[r2SCAN] Ta3Al3C (Fd-3m): dω/dP of the highest-frequency phonon = 4.6 cm-1/GPa, Grüneisen constant of the highest-frequency vibration = 1.45, γ_min for phonon modes with ω ≥ 50 cm-1 = 1.22, B = 203 GPa
[r2SCAN+rVV10] CuCd₂GaSe₄ (I4̄2m): dω/dP of the highest-frequency phonon = 6.1 cm-1/GPa, Grüneisen constant of the highest-frequency vibration = 1.61, γ_min for phonon modes with ω ≥ 50 cm-1 = -0.6, B = 62 GPa
[r2SCAN] Bi2O2S (I4/mmm): dω/dP of the highest-frequency phonon = 5.9 cm-1/GPa, Grüneisen constant of the highest-frequency vibration = 1.17, γ_min for phonon modes with ω ≥ 50 cm-1 = 0.75, B = 91 GPa
[r2SCAN+rVV10] PtTe (R3̄m): dω/dP of the highest-frequency phonon = 2.5 cm-1/GPa, Grüneisen constant of the highest-frequency vibration = 0.82, γ_min for phonon modes with ω ≥ 50 cm-1 = 0.45, B = 59 GPa
[r2SCAN] A15 Nb₃Ir: dω/dP of the highest-frequency phonon = 0.3 cm-1/GPa, Grüneisen constant of the highest-frequency vibration = 0.25, γ_min for phonon modes with ω ≥ 50 cm-1 = 0.25, B = 233 GPa
[r2SCAN] lithium tetraborate (Li₂B₄O₇) (I4₁cd): dω/dP of the highest-frequency phonon = 8.5 cm-1/GPa, Grüneisen constant of the highest-frequency vibration = 0.21, γ_min for phonon modes with ω ≥ 50 cm-1 = -3.21, B = 38 GPa
[r2SCAN] YFe2Si2 (I4/mmm): dω/dP of the highest-frequency phonon = 5.6 cm-1/GPa, Grüneisen constant of the highest-frequency vibration = 1.73, γ_min for phonon modes with ω ≥ 50 cm-1 = 1.23, B = 127 GPa
[r2SCAN] C14 MoBe2 (P63/mmc): dω/dP of the highest-frequency phonon = 4.2 cm-1/GPa, Grüneisen constant of the highest-frequency vibration = 1.24, γ_min for phonon modes with ω ≥ 50 cm-1 = 0.9, B = 205 GPa
[r2SCAN] AgGeF5 (C2/c): dω/dP of the highest-frequency phonon = 7.9 cm-1/GPa, Grüneisen constant of the highest-frequency vibration = 0.41, γ_min for phonon modes with ω ≥ 50 cm-1 = 0.01, B = 33 GPa
[r2SCAN] La₆PtO₁₂ (R3̄): dω/dP of the highest-frequency phonon = 4.6 cm-1/GPa, Grüneisen constant of the highest-frequency vibration = 0.94, γ_min for phonon modes with ω ≥ 50 cm-1 = 0.65, B = 125 GPa
[r2SCAN] MnCo₂Ga₃ (P4/mmm): dω/dP of the highest-frequency phonon = 3.2 cm-1/GPa, Grüneisen constant of the highest-frequency vibration = 1.66, γ_min for phonon modes with ω ≥ 50 cm-1 = 1.52, B = 128 GPa
[r2SCAN] LuBiO₃ (Pnma): dω/dP of the highest-frequency phonon = 6.2 cm-1/GPa, Grüneisen constant of the highest-frequency vibration = 1.47, γ_min for phonon modes with ω ≥ 50 cm-1 = -0.34, B = 136 GPa
[r2SCAN] YZn₃N₃ (P6₃/mmc): dω/dP of the highest-frequency phonon = 6.5 cm-1/GPa, Grüneisen constant of the highest-frequency vibration = 1.63, γ_min for phonon modes with ω ≥ 50 cm-1 = -0.1, B = 156 GPa
[r2SCAN] hexagonal dinickel phosphide: dω/dP of the highest-frequency phonon = 4.7 cm-1/GPa, Grüneisen constant of the highest-frequency vibration = 2.34, γ_min for phonon modes with ω ≥ 50 cm-1 = 1.65, B = 208 GPa
[r2SCAN+rVV10] Hg₄Te₂SeS (I4̄2m): dω/dP of the highest-frequency phonon = 8.3 cm-1/GPa, Grüneisen constant of the highest-frequency vibration = 1.73, γ_min for phonon modes with ω ≥ 50 cm-1 = 1.3, B = 49 GPa
[r2SCAN+rVV10] AgAlGeSe₄ (I4̄): dω/dP of the highest-frequency phonon = 5.1 cm-1/GPa, Grüneisen constant of the highest-frequency vibration = 0.55, γ_min for phonon modes with ω ≥ 50 cm-1 = 0.1, B = 39 GPa